formula & space group & case & method & result \\
\hline
bismuth tin telluride (Bi$_2$SnTe$_4$) & R$\bar{3}$m & 300 K & r2SCAN+rVV10 & median speed (heat carriers along the best direction) 0.92 km/s; median lifetime (heat carriers along the best direction) 10 ps \\
BaAs2O6 & P-31m & at 600 K & r2SCAN & median speed (heat carriers along the best direction) 2.5 km/s; median lifetime (heat carriers along the best direction) 2.6 ps \\
GeKS4Y & P2_1, #4 & T = 300 K & r2SCAN+rVV10 & median speed (heat carriers along the best direction) 1.9 km/s; median lifetime (heat carriers along the best direction) 6.3 ps \\
B$_3$Ca$_4$HoO$_{10}$ & Cm & 300 K & r2SCAN & median speed (heat carriers) 2.7 km/s \\
SrAgF4 & C2/m & at 300 K & r2SCAN & median speed (heat carriers along the worst direction) 1.4 km/s; median lifetime (heat carriers along the worst direction) 8.8 ps \\
bismuth magnesium iridium oxide (BiMg$_2$IrO$_8$) & Cmmm & 600 K & r2SCAN & median speed (heat carriers along the best direction) 3.1 km/s; median lifetime (heat carriers along the best direction) 6.8 ps \\
vanadium sulfide (VS$_3$) & P2$_1$/m & 600 K & r2SCAN+rVV10 & median speed (heat carriers along the worst direction) 1.8 km/s; median lifetime (heat carriers along the worst direction) 21 ps \\
calcium ferrite-type strontium indate & - & 300 K & r2SCAN & median speed (heat carriers along the worst direction) 2.3 km/s; median lifetime (heat carriers along the worst direction) 14 ps \\
Ca2ZrSe4 & Pbam & at 300 K & r2SCAN+rVV10 & median speed (heat carriers along the best direction) 1.8 km/s; median lifetime (heat carriers along the best direction) 3.6 ps \\
Ba2CaGa2P4 & C2/m & at 600 K & r2SCAN+rVV10 & median speed (heat carriers along the best direction) 1.6 km/s; median lifetime (heat carriers along the best direction) 4.0 ps \\
strontium gallium tin oxide (SrGa$_2$SnO$_6$) & R$\bar{3}$ & 300 K & r2SCAN & median speed (heat carriers along the worst direction) 2.4 km/s; median lifetime (heat carriers along the worst direction) 15 ps \\
Sb2Se3 & P21/c & at 300 K & r2SCAN+rVV10 & median speed (heat carriers along the best direction) 1.4 km/s; median lifetime (heat carriers along the best direction) 15 ps \\
trititanium pentoxide & C2/m & 600 K & r2SCAN+U & median speed (heat carriers along the worst direction) 2.8 km/s; median lifetime (heat carriers along the worst direction) 3.7 ps \\
MnO$_6$PdTe & P$\bar{3}$1c & 300 K & r2SCAN+U & median speed (heat carriers along the worst direction) 2.0 km/s; median lifetime (heat carriers along the worst direction) 16 ps \\
jeremejevite Al$_6$B$_5$F$_3$O$_{15}$ & - & 600 K & r2SCAN & median speed (heat carriers along the worst direction) 3.2 km/s; median lifetime (heat carriers along the worst direction) 4.8 ps \\
MnSnSe4 & P2/m & at 600 K & r2SCAN+rVV10 & median speed (heat carriers along the worst direction) 1.2 km/s; median lifetime (heat carriers along the worst direction) 26 ps \\
lanthanum oxybromide & P4/nmm & 300 K & r2SCAN & median speed (heat carriers along the worst direction) 1.1 km/s; median lifetime (heat carriers along the worst direction) 8.6 ps \\
AgGe2AsSe6 & C2/c & at 300 K & r2SCAN+rVV10 & median speed (heat carriers along the worst direction) 0.89 km/s; median lifetime (heat carriers along the worst direction) 4.5 ps \\
B$_2$Ge$_2$O$_5$ & P1 & 600 K & r2SCAN & median speed (heat carriers along the best direction) 2.7 km/s; median lifetime (heat carriers along the best direction) 4.9 ps \\
scandium tellurite & P6$_3$/m & 300 K & r2SCAN & median speed (heat carriers along the worst direction) 1.1 km/s; median lifetime (heat carriers along the worst direction) 17 ps \\
CaFe2O4-type BaDy$_2$O$_4$ & - & 600 K & r2SCAN & median speed (heat carriers along the best direction) 2.0 km/s; median lifetime (heat carriers along the best direction) 3.1 ps \\
CoTeO4 & P2/m & at 600 K & r2SCAN+U+rVV10 & median speed (heat carriers along the worst direction) 1.3 km/s; median lifetime (heat carriers along the worst direction) 10 ps \\
ζ-V2O5 & C2/m & at 600 K & r2SCAN & median speed (heat carriers along the best direction) 2.8 km/s; median lifetime (heat carriers along the best direction) 1.4 ps \\
La2(CN2)NCl & Cmmm & at 300 K & r2SCAN & median speed (heat carriers along the best direction) 1.8 km/s; median lifetime (heat carriers along the best direction) 5.6 ps \\